First-principles data

Ba1 Cs2 F2 Sr1 Te2 (P4mm) by evGW0@PBEsol -> calculated band-gap energy 2.61 eV
Cs1 Mo2 O8 Rh1 (C2/m) by DFT (r2SCAN) -> calculated band-gap energy 1.67 eV